First-principles data

## BaSr4In (space group P4/mmm)
DFT-r2SCAN results
heat of formation: -0.20 eV atom⁻¹

## Rb2NbSCl5 (space group I4mm)
r2SCAN+rVV10 results
heat of formation: -1.89 eV atom⁻¹

## LiAgF6 (space group R-3)
DFT-r2SCAN results
heat of formation: -1.44 eV atom⁻¹

## Nb2Co2SiGe (space group P-4m2)
WC results
remark: doubtful: it includes the strain energy of another functional's geometry
heat of formation: -0.65 eV atom⁻¹

## Rb8Co3O8 (space group I-4)
DFT-r2SCAN results
heat of formation: -1.22 eV atom⁻¹

## C11H16O5 (space group P-1)
r2SCAN+rVV10 results
heat of formation: -0.44 eV atom⁻¹

## Co2AlGe (space group Fm-3m)
rSCAN results
remark: doubtful: it includes the strain energy of another functional's geometry
heat of formation: -0.28 eV atom⁻¹

## MoRh4Cu (space group I422)
DFT (LDA) results
remark: doubtful: it includes the strain energy of another functional's geometry
heat of formation: 0.22 eV atom⁻¹

## BaAgSi3 (space group I4mm)
AM05 results
heat of formation: -0.32 eV atom⁻¹

## C3H5CuIN3S (space group P21/c)
r2SCAN+rVV10 results
heat of formation: -0.09 eV atom⁻¹

## Hg3Sb2AsP3 (space group Cm)
optB88-vdW results
remark: doubtful: it includes the strain energy of another functional's geometry
heat of formation: 0.08 eV atom⁻¹

## AgHg2InTe4 (space group P-42m)
HSEsol results
heat of formation: -0.32 eV atom⁻¹